{"formula": "hexagonal LaMn3Ni2", "sg": "P6/mmm, No. 191", "xc": "r2SCAN", "conventional cell volume [Å³]": 296.6, "number of atoms in the cell": 18}
{"formula": "orthorhombic Ni4Pd", "sg": "Immm, No. 71", "xc": "r2SCAN", "conventional cell volume [Å³]": 115.1, "number of formula units Z": 2, "volume per atom [Å³]": 11.51}
{"formula": "tetragonal SrMoPO2", "sg": "P4/mmm, No. 123", "xc": "PBEsol", "conventional cell volume [Å³]": 76.68, "number of formula units Z": 1}
{"formula": "tetragonal NaCoIrO4", "sg": "P4122, No. 91", "xc": "PBE+U", "conventional cell volume [Å³]": 331.5, "number of atoms in the cell": 28}
{"formula": "orthorhombic ordered Si0.5Ge0.5O2", "sg": "C2221, No. 20", "xc": "MACE-MPA-0 (machine-learned potential)", "conventional cell volume (24 atoms) [Å³]": 376.2}
{"formula": "monoclinic La3Co2Zn2", "sg": "C2/m, No. 12", "xc": "PET-OMat-S (machine-learned potential)", "conventional cell volume (14 atoms) [Å³]": 327.7}
{"formula": "monoclinic PtH2Cl6", "sg": "C2/c, No. 15", "xc": "r²SCAN+rVV10", "conventional cell volume [Å³]": 780.5, "number of atoms in the cell": 36, "volume per atom [Å³]": 21.68}
{"formula": "rhombohedral Bi3SbTe6", "sg": "R3m, No. 160", "xc": "GFN1-xTB (tight binding)", "conventional cell volume (hexagonal axes) [Å³]": 907.8, "number of atoms in the cell": 30}
{"formula": "orthorhombic SrZn2Al2", "sg": "Fmmm, No. 69", "xc": "AM05", "conventional cell volume (20 atoms) [Å³]": 399.6, "volume per atom [Å³]": 19.98}
{"formula": "tetragonal PtTl2", "sg": "I4/mcm, No. 140", "xc": "PBE", "conventional cell volume (12 atoms) [Å³]": 280.7, "volume per atom [Å³]": 23.39}
{"formula": "orthorhombic Mn2FeCo", "sg": "Pmm2, No. 25", "xc": "PET-OMat-S (machine-learned potential)", "conventional cell volume [Å³]": 41.59, "number of formula units Z": 1}
{"formula": "rhombohedral YNbC2", "sg": "R-3m, No. 166", "xc": "r²SCAN+SOC", "conventional cell volume (hexagonal axes) [Å³]": 159.0, "number of atoms in the cell": 12}
{"formula": "LiErS2", "sg": "R-3m", "xc": "SevenNet-l3i5 (machine-learned potential)", "conventional cell volume (hexagonal axes, Z = 3) [Å³]": 241.2, "volume per atom [Å³]": 20.10}
{"formula": "orthorhombic Ca3AlAs3", "sg": "Pnma, No. 62", "xc": "r2SCAN", "conventional cell volume (Z = 4) [Å³]": 688.5}
{"formula": "tetragonal Ag2AuZn", "sg": "I4/mmm, No. 139", "xc": "r2SCAN", "conventional cell volume [Å³]": 263.2, "number of atoms in the cell": 16}
{"formula": "trigonal AgMgAlCl6", "sg": "P312, No. 149", "xc": "r²SCAN+rVV10", "conventional cell volume [Å³]": 203.4, "number of atoms in the cell": 9, "volume per atom [Å³]": 22.60}